First-principles data

According to DFT-r2SCAN, Y3Mg3Pd2Au [P-62m] has an energy above hull of 8 meV/atom, a cohesive energy of 3.93 eV/atom, a states at Fermi level of 0.81 per eV per atom, an unenhanced Sommerfeld coefficient of 17.19 mJ/(mol K²), a density of 6.30 g/cm³ and a formation energy with spin-orbit coupling of -0.704 eV/atom.

According to PBEsol+DMFT, Cr2Ru3Rh3Zn4 [Pmmm] (1 + 1 superlattice) has an electronic heat capacity coefficient γ of 48.71 mJ/(mol K²).

According to PBEsol+DMFT, Ti3CrC2N2 [P-6m2] has an electronic heat capacity coefficient γ of 41.584 mJ/(mol K²).

According to DFT-r2SCAN, Ti4InBiN2 [P-6m2] has an energy above hull of 110 meV/atom, a cohesive energy of 5.18 eV/atom, a states at Fermi level of 0.61 per eV per atom, an unenhanced Sommerfeld coefficient of 11.44 mJ/(mol K²), a density of 7.52 g/cm³ and a formation energy with spin-orbit coupling of -1.044 eV/atom.